First-principles data

Within PBEsol, ordered In0.5Al0.5P (space group P3m1) is found to have an average electron effective mass of 0.39 mₑ. Nb4FeRu3Sb4 (space group P-43m) was studied in PBEsol (remark: doubtful: the gap is so narrow that the bands may be inverted), where its average electron effective mass equals 0.28 mₑ. Within PBE, T2-MgAl2C2 (space group P-3m1) (at 8 GPa) is found to have an average electron effective mass of 0.35 mₑ. Within r2SCAN, InAlN2 (space group P3m1) is found to have an average electron effective mass of 0.18 mₑ. HfNiGe (space group F-43m) was studied in PBEsol, where its average electron effective mass equals 0.60 mₑ. Within r2SCAN, LuCuS2 (space group Pnma) is found to have an average electron effective mass of 0.75 mₑ. HgMg5S4Se2 (space group Cm) was studied in PBE, where its average electron effective mass equals 0.22 mₑ. rock salt CsF (at 4 GPa) was studied in GLLB-SC, where its average electron effective mass equals 0.58 mₑ. Within r²SCAN+rVV10, MgZn(OH)4 (space group P-3m1) is found to have an average electron effective mass of 0.42 mₑ. Within PBE, ordered In0.5Ga0.5Se0.5S0.5 (space group P2_1) (2 + 2 superlattice) (remark: doubtful: the k-points may have missed a band edge, or a crossing of bands) is found to have an average electron effective mass of 0.27 mₑ. In2GaP3 (space group Cm) (Cm order) was studied in WC, where its average electron effective mass equals 0.08 mₑ. Within r2SCAN, half-Heusler LiZnP (at 8 GPa) is found to have an average electron effective mass of 0.31 mₑ. RbInTe2 (space group I4/mcm) was studied in r²SCAN+rVV10, where its average electron effective mass equals 0.32 mₑ. BeZnS2 (space group P3m1) (+1% uniaxial strain along [0001]) was studied in r2SCAN, where its average electron effective mass equals 0.48 mₑ. calcite-type GaBO3 (space group R-3c) was studied in vdW-DF-cx, where its average electron effective mass equals 0.54 mₑ. chalcopyrite AgAlTe2 was studied in LDA, where its average electron effective mass equals 0.10 mₑ.